DFT results

crystal & symmetry & system & theory & remark & result \\
\hline
FeSeCl$_{7}$ & P1, triclinic & - & r²SCAN+U+rVV10 shifted to the HSE06 gap & - & refractive index at 589 nm for light polarized at 35° to b 2.09; 589 nm refractive index for polarization 28° off the c-axis 2.11; index of refraction at 31° to the a-axis for a wavelength of 589 nm 2.13 \\
K$_{2}$LiMnCl$_{5}$ & Cmc2$_{1}$, orthorhombic & - & r²SCAN+U+rVV10 & - & electron density-of-states effective mass 16 m_0; N$_{c}$ at room temperature 1.5e+21 cm⁻³; energy of the next same-spin conduction band above the lowest conduction band 0.00 eV; effective hole mass 9.3 m_0; hole density-of-states effective mass 6.8 m_0; valence band effective density of states N$_{v}$ at room temperature 4.4e+20 cm⁻³ \\
SrSmGa$_{3}$O$_{7}$ & Cmm2, orthorhombic & - & DFT (r2SCAN) & 4f moments left out & magnetic moment 0.00 μ_B/atom \\
a-Hf$_{0.55}$Nb$_{0.45}$O$_{2.225}$ & - & - & r²SCAN+rVV10 & a learned potential made the glass; this method failed its lab check; its conductivities tend to be low & κ$_{AF}$(300 K) 0.800 W/m·K; thermal diffusivity κ/(ρc) at room temperature 0.334 mm²/s \\
CuSe & Cmcm, orthorhombic & - & DFT (r2SCAN) & - & average Bader charge of Cu 0.43 e; average Bader charge of Se -0.43 e \\
HfMoS3Te & P3m1 & - & r²SCAN+D3(BJ) & doubtful: two programs disagree under rVV10 & N(E) within ~0.2 eV of E$_{F}$ 0.510 states/eV per atom \\
Ag$_{2}$InAlSe$_{4}$ & I$\bar{4}$, tetragonal & Si atom occupying an Al lattice site & hybrid DFT (HSE06) & - & charge-state transition level (0/1+) referenced to the VBM 1.59 eV; charge-state transition level (0/1+) under the CBM 0.02 eV \\
Zr$_{6}$Ru$_{7}$Ga$_{16}$ & Fm$\bar{3}$m, cubic & - & DFT (r2SCAN) & - & C$_{abs}$/V of a small sphere in water (400–700 nm) 20 μm²/μm³; C$_{abs}$/V of a small sphere in water (700–1350 nm) 4.9 μm²/μm³ \\
Ca$_{6}$AgAu$_{2}$ & Immm, orthorhombic & - & DFT (r2SCAN) & - & N(E$_{F}$) including spin-orbit coupling 0.69 per eV per atom \\
Hf$_{3}$NbSn$_{2}$C$_{2}$ & P3m1, trigonal & - & DFT (r2SCAN) & - & average Bader charge of Hf 1.63 e; average Bader charge of Nb 1.26 e; average Bader charge of Sn -0.91 e; average Bader charge of C -2.17 e \\
MoSbOF$_{9}$ & P2$_{1}$/c, monoclinic & - & r²SCAN+rVV10 and r²SCAN & - & frequency ω of the strongest infrared-active mode 572 cm⁻¹; intensity of the strongest infrared line 294 km/mol; sum of IR intensities 2720 km/mol; maximum polar-mode LO frequency ω$_{LO}$ 1097 cm⁻¹ \\
rhombohedral BaTiO$_{3}$(11$\bar{2}$0) with a Nb$_{3}$B$_{4}$(001) overlayer & - & - & r²SCAN+rVV10 & - & shortest nearest-neighbor distance across the interface 1.93 Å; interfacial dipole 0.578 eV \\
MgTa$_{2}$O$_{6}$ & Pbcn, orthorhombic & - & DFT (r2SCAN) & - & electron polaron coupling constant α 4.68; stabilisation energy of the electron polaron 396 meV; mean longitudinal optical phonon energy 79 meV \\
FePt3Cu2 & Cmmm & - & DFT (r2SCAN) & - & Fe 3d PDOS at E$_{F}$ (states/eV/Fe atom) 0.42; Pt 5d PDOS at E$_{F}$ (states/eV/Pt atom) 0.30; Cu 3d PDOS at E$_{F}$ (states/eV/Cu atom) 0.16 \\
TiAg & P4/mmm & - & PBEsol+DMFT & - & largest paramagnetic-state d-shell local moment at long times 0.454 μB; largest instantaneous d-shell magnetic moment 1.743 μB; quasiparticle mass enhancement 1/Z 1.417 \\
La$_{2}$Pd$_{2}$O$_{5}$(100) with a hexagonal C(0001) overlayer & - & - & r²SCAN+rVV10 & - & shortest nearest-neighbor distance across the interface 2.74 Å; interfacial dipole -0.16 eV \\